Task: estimate the r²SCAN result for Y$_{3}$FeAg (space group P2$_{1}$/m).
Answer: mean Bader effective charge Q$_{B}$ of Y 1.25 e, mean Bader effective charge Q$_{B}$ of Fe -1.67 e and mean Bader effective charge Q$_{B}$ of Ag -2.08 e

Q: What does r²SCAN give for Sc$_{3}$Mg$_{2}$Ir (space group Cmmm)?
A: The mean Bader effective charge Q$_{B}$ of Sc is 1.29 e and the mean Bader effective charge Q$_{B}$ of Ir is -3.58 e.

Q: What does r2SCAN+U give for Eu$_{2}$MgNpO$_{6}$ (space group C2/m)?
A: The mean Bader effective charge Q$_{B}$ of Eu is 1.86 e, the mean Bader effective charge Q$_{B}$ of Mg is 1.76 e, the mean Bader effective charge Q$_{B}$ of Np is 2.60 e and the mean Bader effective charge Q$_{B}$ of O is -1.35 e.

Q: What does r²SCAN give for Gd$_{3}$OsAl$_{3}$Ge$_{2}$ (space group P$\bar{6}$2m)?
A: The mean Bader effective charge Q$_{B}$ of Gd is 1.46 e, the mean Bader effective charge Q$_{B}$ of Os is -4.24 e, the mean Bader effective charge Q$_{B}$ of Al is 1.32 e and the mean Bader effective charge Q$_{B}$ of Ge is -2.05 e.

Task: estimate the r²SCAN result for La$_{2}$IrPdP$_{2}$ (space group P$\bar{6}$m2).
Answer: mean Bader effective charge Q$_{B}$ of La 1.65 e, mean Bader effective charge Q$_{B}$ of Ir -0.98 e, mean Bader effective charge Q$_{B}$ of Pd -0.59 e and mean Bader effective charge Q$_{B}$ of P -0.86 e

Q: What does r²SCAN give for CaNiAl$_{3}$ (space group Pnma)?
A: The mean Bader effective charge Q$_{B}$ of Ca is 1.29 e, the mean Bader effective charge Q$_{B}$ of Ni is -3.50 e and the mean Bader effective charge Q$_{B}$ of Al is 0.74 e.

Q: What does r²SCAN give for MoFe$_{2}$ Laves phase (space group P6$_{3}$/mmc)?
A: The mean Bader effective charge Q$_{B}$ of Mo is 0.32 e and the mean Bader effective charge Q$_{B}$ of Fe is -0.16 e.

Q: What does r2SCAN+rVV10 give for C$_{10}$H$_{18}$Cl$_{2}$O$_{2}$ (space group P2$_{1}$)?
A: The mean Bader effective charge Q$_{B}$ of C is 0.13 e, the mean Bader effective charge Q$_{B}$ of H is 0.09 e, the mean Bader effective charge Q$_{B}$ of O is -1.19 e and the mean Bader effective charge Q$_{B}$ of Cl is -0.30 e.

Task: estimate the r²SCAN result for CsScTe$_{3}$O$_{8}$ (space group P$\bar{1}$).
Answer: mean Bader effective charge Q$_{B}$ of Cs 0.90 e, mean Bader effective charge Q$_{B}$ of Sc 2.17 e, mean Bader effective charge Q$_{B}$ of Te 2.33 e and mean Bader effective charge Q$_{B}$ of O -1.26 e

Task: estimate the r²SCAN result for Ti$_{3}$FeRh$_{2}$ (space group Cmmm).
Answer: mean Bader effective charge Q$_{B}$ of Ti 1.37 e, mean Bader effective charge Q$_{B}$ of Fe -1.01 e and mean Bader effective charge Q$_{B}$ of Rh -1.55 e

Task: estimate the r²SCAN result for HfMnB4 (space group P6/mmm).
Answer: mean Bader effective charge Q$_{B}$ of Hf 1.67 e, mean Bader effective charge Q$_{B}$ of Mn 0.99 e and mean Bader effective charge Q$_{B}$ of B -0.67 e

Task: estimate the r²SCAN result for Sc$_{4}$TiTa$_{3}$N$_{8}$ (space group R$\bar{3}$m).
Answer: mean Bader effective charge Q$_{B}$ of Sc 1.77 e, mean Bader effective charge Q$_{B}$ of Ti 1.79 e, mean Bader effective charge Q$_{B}$ of Ta 2.11 e and mean Bader effective charge Q$_{B}$ of N -1.90 e

Task: estimate the r²SCAN result for WCr$_{8}$ (space group I4/mmm).
Answer: mean Bader effective charge Q$_{B}$ of W -0.63 e and mean Bader effective charge Q$_{B}$ of Cr 0.08 e

Task: estimate the r²SCAN result for Ir5Zn2GeB2 (space group P4/mbm).
Answer: mean Bader effective charge Q$_{B}$ of Ir -0.54 e, mean Bader effective charge Q$_{B}$ of Zn 0.82 e, mean Bader effective charge Q$_{B}$ of Ge 0.61 e and mean Bader effective charge Q$_{B}$ of B 0.21 e

Q: What does r²SCAN give for HfNbMo$_{2}$ (space group Fm$\bar{3}$m)?
A: The mean Bader effective charge Q$_{B}$ of Hf is 1.07 e, the mean Bader effective charge Q$_{B}$ of Nb is 0.52 e and the mean Bader effective charge Q$_{B}$ of Mo is -0.79 e.

Q: What does r²SCAN give for In2Al4O9 (space group P-3c1)?
A: The mean Bader effective charge Q$_{B}$ of In is 1.96 e, the mean Bader effective charge Q$_{B}$ of Al is 2.59 e and the mean Bader effective charge Q$_{B}$ of O is -1.58 e.

Task: estimate the r²SCAN result for YNiCu$_{11}$ (space group C2/m).
Answer: mean Bader effective charge Q$_{B}$ of Y 1.78 e, mean Bader effective charge Q$_{B}$ of Ni -0.28 e and mean Bader effective charge Q$_{B}$ of Cu -0.14 e

Task: estimate the r²SCAN result for Pt$_{2}$MnSi (space group Cmcm).
Answer: mean Bader effective charge Q$_{B}$ of Pt -1.14 e, mean Bader effective charge Q$_{B}$ of Mn 1.04 e and mean Bader effective charge Q$_{B}$ of Si 1.23 e

Q: What does r²SCAN give for Ba$_{3}$Cu$_{2}$Al$_{9}$ (space group Immm)?
A: The mean Bader effective charge Q$_{B}$ of Ba is 1.09 e, the mean Bader effective charge Q$_{B}$ of Cu is -1.59 e and the mean Bader effective charge Q$_{B}$ of Al is -0.01 e.

Q: What does r²SCAN give for Sc2Ru3Zn (space group R-3m)?
A: The mean Bader effective charge Q$_{B}$ of Sc is 1.55 e, the mean Bader effective charge Q$_{B}$ of Ru is -0.97 e and the mean Bader effective charge Q$_{B}$ of Zn is -0.17 e.

Q: What does r²SCAN give for CuPt-ordered Ga$_{2}$AsP?
A: The mean Bader effective charge Q$_{B}$ of Ga is 0.84 e, the mean Bader effective charge Q$_{B}$ of As is -0.78 e and the mean Bader effective charge Q$_{B}$ of P is -0.90 e.

Task: estimate the r²SCAN result for Mg$_{2}$NiAu$_{8}$ (space group Immm).
Answer: mean Bader effective charge Q$_{B}$ of Mg 1.66 e, mean Bader effective charge Q$_{B}$ of Ni 0.34 e and mean Bader effective charge Q$_{B}$ of Au -0.46 e

Q: What does r²SCAN give for Ca3MgNi (space group C2/m)?
A: The mean Bader effective charge Q$_{B}$ of Ca is 1.13 e, the mean Bader effective charge Q$_{B}$ of Mg is -1.78 e and the mean Bader effective charge Q$_{B}$ of Ni is -1.61 e.

Q: What does r²SCAN give for Y2Al2Ge2C (space group I4/mmm)?
A: The mean Bader effective charge Q$_{B}$ of Y is 1.67 e, the mean Bader effective charge Q$_{B}$ of Al is 2.00 e, the mean Bader effective charge Q$_{B}$ of Ge is -2.16 e and the mean Bader effective charge Q$_{B}$ of C is -3.03 e.

Task: estimate the r²SCAN result for ScTi$_{2}$GaN (space group P4/mmm).
Answer: mean Bader effective charge Q$_{B}$ of Sc 1.47 e, mean Bader effective charge Q$_{B}$ of Ti 1.19 e, mean Bader effective charge Q$_{B}$ of Ga -1.80 e and mean Bader effective charge Q$_{B}$ of N -2.06 e

Q: What does r2SCAN+rVV10 give for Tl$_{6}$In$_{3}$Br$_{14}$ (space group P3)?
A: The mean Bader effective charge Q$_{B}$ of Tl is 0.70 e, the mean Bader effective charge Q$_{B}$ of In is 1.34 e and the mean Bader effective charge Q$_{B}$ of Br is -0.58 e.

Q: What does r²SCAN give for Ba$_{2}$H$_{3}$Cl (space group P$\bar{3}$m1)?
A: The mean Bader effective charge Q$_{B}$ of Ba is 1.47 e, the mean Bader effective charge Q$_{B}$ of H is -0.70 e and the mean Bader effective charge Q$_{B}$ of Cl is -0.84 e.

Task: estimate the r2SCAN+rVV10 result for RaLaCl$_{4}$ (space group C2/c).
Answer: mean Bader effective charge Q$_{B}$ of Ra 1.65 e, mean Bader effective charge Q$_{B}$ of La 1.55 e and mean Bader effective charge Q$_{B}$ of Cl -0.80 e

Q: What does r2SCAN+rVV10 give for C4H4Cl6Ga2N2 (space group P21/c)?
A: The mean Bader effective charge Q$_{B}$ of Ga is 1.67 e, the mean Bader effective charge Q$_{B}$ of C is 0.57 e, the mean Bader effective charge Q$_{B}$ of N is -1.36 e, the mean Bader effective charge Q$_{B}$ of H is 0.17 e and the mean Bader effective charge Q$_{B}$ of Cl is -0.60 e.

Q: What does r²SCAN give for Y$_{3}$Mg$_{3}$PdPt$_{2}$ (space group P$\bar{6}$2m)?
A: The mean Bader effective charge Q$_{B}$ of Y is 1.65 e, the mean Bader effective charge Q$_{B}$ of Mg is 1.39 e, the mean Bader effective charge Q$_{B}$ of Pd is -3.30 e and the mean Bader effective charge Q$_{B}$ of Pt is -2.90 e.

Task: estimate the r²SCAN result for V$_{2}$CoSi (space group Ama2).
Answer: mean Bader effective charge Q$_{B}$ of V 0.72 e, mean Bader effective charge Q$_{B}$ of Co -0.55 e and mean Bader effective charge Q$_{B}$ of Si -0.89 e

Task: estimate the r²SCAN result for Sn$_{2}$(SO$_{4}$)$_{3}$ (space group P$\bar{1}$).
Answer: mean Bader effective charge Q$_{B}$ of Sn 2.21 e, mean Bader effective charge Q$_{B}$ of S 4.09 e and mean Bader effective charge Q$_{B}$ of O -1.39 e